{"compound": "BaPt2Sb", "space_group": "R-3m, #166", "method": "r2SCAN+rVV10", "unit cell volume (hexagonal axes) [Å³]": 303.1, "number of atoms in the cell": 12}
{"compound": "TlCuMnTe2", "space_group": "I-4m2, #119", "method": "r2SCAN+rVV10", "unit cell volume (Z = 2) [Å³]": 261.9}
{"compound": "Ti2MoN4", "space_group": "P63/mmc", "method": "DFT-r2SCAN", "unit cell volume [Å³]": 159.2, "number of formula units Z": 2}
{"compound": "La2ZnAg7", "space_group": "Amm2, #38", "method": "SOGGA", "unit cell volume (20 atoms) [Å³]": 424.5}
{"compound": "Cr2AlGaS6", "space_group": "Cm, #8", "method": "DFT (LDA)", "unit cell volume [Å³]": 361.2, "number of formula units Z": 2}
{"compound": "Mn3Cu3Sn2", "space_group": "P-6m2, #187", "method": "MACE-MPA-0 (machine-learned potential)", "unit cell volume (Z = 1) [Å³]": 120.3}
{"compound": "Mn2FeIrP2", "space_group": "Pmc21, #26", "method": "DFT-r2SCAN", "unit cell volume (Z = 2) [Å³]": 154.6, "volume per atom [Å³]": 12.88}
{"compound": "Ge2Si7C", "space_group": "Imm2, #44", "method": "DFT-PBEsol", "unit cell volume [Å³]": 367.6, "number of atoms in the cell": 20}
{"compound": "Ta4Pt3", "space_group": "P6/mmm, #191", "method": "EAM (force field)", "unit cell volume [Å³]": 121.9, "number of formula units Z": 1}
{"compound": "Co3PtO6", "space_group": "R3, #146", "method": "DFT-r2SCAN", "unit cell volume (hexagonal axes, Z = 3) [Å³]": 295.8}
{"compound": "BiAuTe2", "space_group": "P3m1, #156", "method": "r2SCAN+rVV10", "unit cell volume [Å³]": 127.0, "number of formula units Z": 1}
{"compound": "Na2ReO4", "space_group": "Fd-3m", "method": "DFT-r2SCAN", "unit cell volume (Z = 8) [Å³]": 749.8, "volume per atom [Å³]": 13.39}
{"compound": "Th2Sc2SnSiC", "space_group": "C2/m, #12", "method": "DFT-r2SCAN", "unit cell volume [Å³]": 642.0, "number of atoms in the cell": 28, "volume per atom [Å³]": 22.93}
{"compound": "ZrTiCo2Bi2", "space_group": "P-4m2, #115", "method": "DFT-r2SCAN", "unit cell volume [Å³]": 113.1, "number of atoms in the cell": 6}
{"compound": "ZrWTeO8", "space_group": "P1, #1", "method": "DFT-r2SCAN", "unit cell volume [Å³]": 267.5, "number of atoms in the cell": 22}
{"compound": "Ba2FeO2F2", "space_group": "I4/mmm, #139", "method": "HSE03", "unit cell volume (Z = 2) [Å³]": 242.2}